First-principles data

1. Ge3 Pd1 Pt5 (Amm2): DFT (PBEsol) formation energy -0.43 eV/atom
2. bixbyite Lu2O3, point defect Lu_{i}: r2SCAN with HSE06 band edges (remark: further charges may be stable) emission width at 300 K (hole capture at charge +2) 0.59 eV